tetragonal Sr2RhAgN (P4/mmm); r2SCAN; principal component of the electric field gradient at the silver site: -3.53 ×10²¹ V/m²; EFG asymmetry (Ag): 0.00; principal component of the electric field gradient at the nitrogen site: -3.81 ×10²¹ V/m²; EFG asymmetry (N): 0.00; unsigned quadrupole coupling constant (QCC) of N: 1.88 MHz; highest ν_NQR(N): 1.41 MHz
tetragonal Ti2VZnN (P4/mmm); r2SCAN; principal component of the electric field gradient at the titanium site: -8.00 ×10²¹ V/m²; EFG asymmetry (Ti): 0.16; unsigned quadrupole coupling constant (QCC) of Ti: 47.8 MHz; highest ν_NQR(Ti): 10.2 MHz; principal component of the electric field gradient at the vanadium site: -10.2 ×10²¹ V/m²; EFG asymmetry (V): 0.00
tetragonal Ag5ICl8 (I-4m2); r2SCAN+rVV10; principal component of the electric field gradient at the iodine site: -145 ×10²¹ V/m²; EFG asymmetry (I): 0.00; unsigned quadrupole coupling constant (QCC) of I: 2417 MHz; highest ν_NQR(I): 725 MHz
monoclinic KAgGaF6 (C2); r2SCAN; principal component of the electric field gradient at the potassium site: -1.02 ×10²¹ V/m²; EFG asymmetry (K): 0.43; unsigned quadrupole coupling constant (QCC) of K: 1.49 MHz; highest ν_NQR(K): 0.768 MHz; principal component of the electric field gradient at the silver site: -22.8 ×10²¹ V/m²; EFG asymmetry (Ag): 0.30
trigonal Ta3Mn8Al (P3m1); r2SCAN; principal component of the electric field gradient at the aluminum site: -0.78 ×10²¹ V/m²; EFG asymmetry (Al): 0.96; unsigned quadrupole coupling constant (QCC) of Al: 2.76 MHz; highest ν_NQR(Al): 0.735 MHz
cubic Zr3AuN (Pm-3m); r2SCAN; principal component of the electric field gradient at the zirconium site: -14.3 ×10²¹ V/m²; EFG asymmetry (Zr): 0.00; unsigned quadrupole coupling constant (QCC) of Zr: 60.8 MHz; highest ν_NQR(Zr): 18.2 MHz; principal component of the electric field gradient at the gold site: 0.00 ×10²¹ V/m²; principal component of the electric field gradient at the nitrogen site: 0.00 ×10²¹ V/m²
EuAu2GaAl (P4/nmm); r2SCAN; principal component of the electric field gradient at the europium site: 4.56 ×10²¹ V/m²; EFG asymmetry (Eu): 0.01; unsigned quadrupole coupling constant (QCC) of Eu: 99.6 MHz; highest ν_NQR(Eu): 29.9 MHz; principal component of the electric field gradient at the gallium site: -0.64 ×10²¹ V/m²; EFG asymmetry (Ga): 0.09
RbAuS (Cmcm); r2SCAN+rVV10; principal component of the electric field gradient at the rubidium site: -5.93 ×10²¹ V/m²; EFG asymmetry (Rb): 0.88; unsigned quadrupole coupling constant (QCC) of Rb: 19.2 MHz; highest ν_NQR(Rb): 10.7 MHz; principal component of the electric field gradient at the sulfur site: -12.1 ×10²¹ V/m²; EFG asymmetry (S): 0.17
orthorhombic SrPd6In6 (Immm); r2SCAN; principal component of the electric field gradient at the strontium site: -2.67 ×10²¹ V/m²; EFG asymmetry (Sr): 0.03; unsigned quadrupole coupling constant (QCC) of Sr: 19.7 MHz; highest ν_NQR(Sr): 3.28 MHz
tetragonal Mo2Rh3Zn (P4/mmm); r2SCAN; principal component of the electric field gradient at the molybdenum site: 1.71 ×10²¹ V/m²; EFG asymmetry (Mo): 0.00; unsigned quadrupole coupling constant (QCC) of Mo: 0.908 MHz; highest ν_NQR(Mo): 0.272 MHz; principal component of the electric field gradient at the zinc site: 0.01 ×10²¹ V/m²
C21H14O2Se (P1); r2SCAN+rVV10; principal component of the electric field gradient at the selenium site: -60.1 ×10²¹ V/m²; EFG asymmetry (Se): 0.55
monoclinic Ag5TeS6 (C2/m); r2SCAN; principal component of the electric field gradient at the tellurium site: 2.11 ×10²¹ V/m²; EFG asymmetry (Te): 0.21